DFT results

formula & space group & method & remark & top zone-centre optical mode [cm⁻¹] \\
\hline
triclinic TaNbW$_{2}$Mo$_{8}$ & P$\bar{1}$ & MACE-MPA-0 (machine-learned potential) & without LO-TO splitting & 254 \\
rhombohedral TiV(PO$_{4}$)$_{3}$ & R3c & r²SCAN & has imaginary modes; without LO-TO splitting & 1277 \\